First-principles data

According to r2SCAN, Hg2Sb4O5Br4 (C2/c, monoclinic) has a mass per unit volume of 5.47 g/cm³, a formation energy ΔEcp relative to the most competing phases of 20 meV/atom and a cohesive energy per atom of 3.09 eV/atom.
According to r2SCAN, Re4Tc (R-3m, rhombohedral) has a mass per unit volume of 19.11 g/cm³, a cohesive energy per atom of 7.24 eV/atom and a DOS at the Fermi level of 0.866 per eV per atom.
At the r2SCAN level, CaAuSb (P63/mmc, hexagonal) shows a mass per unit volume of 7.75 g/cm³, a cohesive energy per atom of 3.60 eV/atom and a DOS at the Fermi level of 0.04 per eV per atom.
At the r2SCAN level, HoNi4As2 (P42/mnm, tetragonal) shows a mass per unit volume of 9.49 g/cm³ and a DOS at the Fermi level of 0.70 per eV per atom.
At the r2SCAN level, Sr2InTaO6 (P21/c, monoclinic) shows a mass per unit volume of 7.01 g/cm³, a formation energy ΔEcp relative to the most competing phases of -43 meV/atom and a cohesive energy per atom of 6.08 eV/atom.
According to r²SCAN+U, Ra2HfWO6 (P4/mbm, tetragonal) has a mass per unit volume of 10.35 g/cm³.
According to r²SCAN+U, MnPtO4 (I41md, tetragonal) has a mass per unit volume of 8.63 g/cm³.
At the r2SCAN level, TaOF3 (Immm, orthorhombic) shows a mass per unit volume of 6.47 g/cm³ and a cohesive energy per atom of 6.00 eV/atom.
At the r²SCAN+U level, Mn2ScOsO6 (R3) shows a mass per unit volume of 6.44 g/cm³.
At the r²SCAN+rVV10 level, Cs3H(SH)2 (C2/m) shows a mass per unit volume of 3.65 g/cm³, a formation energy ΔEcp relative to the most competing phases of 67 meV/atom and a cohesive energy per atom of 2.72 eV/atom.
According to r2SCAN, Zr2RuPd (Fm-3m, cubic) has a mass per unit volume of 9.02 g/cm³, a formation energy ΔEcp relative to the most competing phases of 86 meV/atom, a cohesive energy per atom of 6.06 eV/atom and a DOS at the Fermi level of 0.83 per eV per atom.
At the r2SCAN level, Li3Co2H9 (P-3m1, trigonal) shows a mass per unit volume of 2.54 g/cm³ and a cohesive energy per atom of 2.77 eV/atom.